| crystal | space group | case | theory | remark | result | experimental value |
|---|---|---|---|---|---|---|
| intermetallic Fe3RhAl4 | No. 123 | - | r2SCAN | - | volume 12.7 Å³/atom | - |
| Fr3TlF6 (francium thallium fluoride) | No. 14 | - | r2SCAN | - | calculated least direct gap 4.56 eV; calculated band gap with spin-orbit coupling 4.03 eV; calculated least direct gap with spin-orbit coupling 4.46 eV | - |
| Ba3PaZr2O9 | P-3m1 | - | r2SCAN | - | net magnetic moment 0.07 μB/atom | - |
| IrS2 (iridium sulfide) | No. 136 | - | HSE06 | without LO-TO splitting | highest zone-center phonon frequency 487 cm-1 | - |
| NbCrGe | P-62m | - | r2SCAN | - | magnetisation 0.59 T; spin polarisation at Fermi level 69 % | - |
| Y4NiSe2S | No. 10 | - | r2SCAN | metallic, and in good metals electrons carry most of the heat | bulk over shear modulus 1.76; longitudinal sound speed 4.94 km/s; transverse sound speed 2.81 km/s; mean sound speed 3.12 km/s; Debye temperature 327 K; minimum lattice thermal conductivity 0.73 W/(m K) | - |
| Al2WO6 (aluminum tungsten oxide) | No. 136 | - | HSE06 | - | calculated least direct gap 3.14 eV; density 6.43 g/cm³ | - |
| intermetallic Ta2NbAu2 | No. 139 | - | r2SCAN | - | unscreened plasma energy of free electrons 4.10 eV; least unscreened plasma energy over polarisations 3.34 eV; lowest plasmon 15.88 eV; sunlight absorbed by an opaque piece 45 %; daylight through a 10 nm film 19 %; width of hyperbolic range 0.00 eV | - |
| La3Pt4Ga4 | Immm | - | r2SCAN | - | nearest neighbours (Pt–Ga) 2.62 Å; nearest neighbours (La–Pt) 3.02 Å | - |
| intermetallic Nb2MoAl | No. 131 | - | PBEsol | - | bulk modulus 193 GPa | - |
| La5In | P-62m | - | r2SCAN | - | mean Bader charge (La) 0.32 e; mean Bader charge (In) -1.58 e | - |
| Sc2(SeO4)3 | No. 14 | - | r2SCAN | - | distance to the next valence band 0.00 eV | - |
| pyrite-type RuS2 | - | - | r2SCAN with HSE06 band edges | - | p type limit above valence band -0.37 eV; n type limit below conduction band -1.41 eV | - |
| HgZn5S3Se3 | No. 156 | - | Stillinger-Weber (force field) | - | lowest optical phonon at the zone centre (negative if imaginary) 36.61 cm⁻¹ | - |
| Sc2Nb6AsP3 | Amm2 | - | PBEsol+DMFT | - | calculated band gap 0.00 eV | - |
| SrBi2HfO6 | R3 | - | r2SCAN shifted to the HSE06 gap | - | refractive index at 589 nm (across c) 2.31; refractive index at 589 nm (along c) 2.26 | - |
| AgHg2AlTe4 (silver mercury aluminum telluride) | No. 121 | Al-site vacancy, in the growth that favours it most | r2SCAN+rVV10 with HSE06 band edges | - | formation energy with Fermi level at valence band top (charge +1) 1.47 eV; formation energy with Fermi level at valence band top (charge 0) 1.66 eV; formation energy with Fermi level at valence band top (charge -1) 1.89 eV; formation energy with Fermi level at valence band top (charge -2) 2.28 eV; formation energy with Fermi level at valence band top (charge -3) 3.09 eV | - |
| BaSi2O5 | No. 15 | - | r2SCAN | - | shear modulus 34.6 GPa; Young's modulus 86.2 GPa; Poisson ratio 0.24; density 3.72 g/cm³; hydrostatic bulk modulus 55.2 GPa; universal anisotropy index 0.20 | BaSi2O5 (Pnma): density 3.73 g/cm³ |
| Cu2FeS3 | Imm2 | - | r2SCAN | - | shear modulus 21 GPa; Young's modulus 59 GPa | - |
| Sn2PbSi | I-42d | +1% uniaxial strain along [110] | r2SCAN | - | lowest optical phonon at the zone centre (negative if imaginary) 34.89 cm⁻¹ | - |
| BaCa2P2 (barium calcium phosphide) | No. 164 | - | r2SCAN | - | net magnetic moment 0.00 μB/atom | - |
| BaCoSi (barium cobalt silicide) | No. 129 | - | r2SCAN+rVV10 | - | log moment slope with log volume -2.35; hydrostatic bulk modulus 28.7 GPa | - |
| TaW2N (tantalum tungsten nitride) | No. 129 | - | r2SCAN, with independent particles | - | film's extinction coefficient k at 365 nm 2.50; film's refractive index n at 365 nm 3.05 | - |
| Li3FeCuH6 (lithium iron copper hydride) | No. 166 | - | r2SCAN | - | energy above hull 48 meV/atom; cohesive energy 2.74 eV/atom; density 2.61 g/cm³ | - |